Calculated properties

We ran HSE on Fe1 O6 Pb1 Sr1 Ta1 in F$\bar{4}$3m, no. 216 (remark: not the ground state) and found that its unit-cell volume is 506.0 Å³ and its number of formula units Z is 4.
When the cobalt nickel silicide CoNiSi$_{2}$ in P2$_{1}$, no. 4 is calculated with PET-OMat-S (machine-learned potential), the conventional cell volume (Z = 2) is 88.68 Å³.
We ran HSE on Cl1 F3 Th1 in Cmcm, no. 63 and found that its unit cell volume (20 atoms) is 331.2 Å³.
We ran r²SCAN on the rubidium lithium lead oxide Rb$_{2}$Li$_{2}$PbO$_{4}$ in C2/m, no. 12 and found that its cell volume V (Z = 2) is 259.9 Å³.